DFT results

AlInGa4Se3S3 [Cm]
functional: DFT (LDA)
cell volume V: 552.4 Å³
number of atoms in the cell: 24
volume per atom: 23.02 Å³

OsV$_{2}$ [#164]
functional: DFT-r2SCAN
cell volume V (Z = 2): 80.07 Å³

InAsO$_{4}$ [#88]
functional: r²SCANh
cell volume: 258.4 Å³
number of atoms in the cell: 24

GaScInN$_{3}$ [#8]
functional: DFT-PBEsol
cell volume V: 327.7 Å³
number of formula units Z: 4

Mg2Pt4AlGa3 [Fmm2]
functional: DFT-PBEsol
cell volume: 1324 Å³
number of formula units Z: 8

IrCo [#156]
functional: DFT-PBEsol
conventional cell volume: 50.03 Å³
number of formula units Z: 2
volume per atom: 12.51 Å³

Ga$_{3}$CuSb$_{2}$Te$_{2}$ [#115]
functional: DFT-HSE06
cell volume: 226.5 Å³
number of atoms in the cell: 8

HgPb$_{3}$Te$_{4}$ [#160]
functional: DFT-r2SCAN
cell volume (hexagonal axes, 24 atoms): 1047 Å³

CuSrAs [#194]
functional: DFT-PBEsol
volume of the unit cell: 130.5 Å³
number of atoms in the cell: 6
volume per atom: 21.75 Å³

Sb$_{2}$S$_{3}$ [#2]
functional: PET-OMat-S+D3(BJ) (machine-learned potential)
volume of the conventional unit cell: 518.9 Å³
number of formula units Z: 4

Sr2CuAsO6 [Fm-3m]
functional: SevenNet-0 (machine-learned potential)
volume of the conventional unit cell (40 atoms): 471.0 Å³

ZnCuAuTi [#216]
functional: HSEsol
volume of the conventional unit cell (Z = 4): 230.6 Å³

TiNbMoCo [Imm2]
functional: DFT-HSE06
remark: doubtful: the cells may be in different spin or electronic states, so their differences needn't come from the stated change
unit cell volume: 118.9 Å³
number of atoms in the cell: 8
volume per atom: 14.86 Å³

CsLiAu2Cl6 [I-4m2]
functional: DFT-r2SCAN
cell volume V: 581.6 Å³
number of formula units Z: 2

cubic BAs [#216]
functional: DFT (LDA)
conventional cell volume: 106.3 Å³
number of formula units Z: 4

ZrGeO4 [Pmn21]
functional: DFT-PBEsol
cell volume V: 132.9 Å³
number of atoms in the cell: 12
volume per atom: 11.07 Å³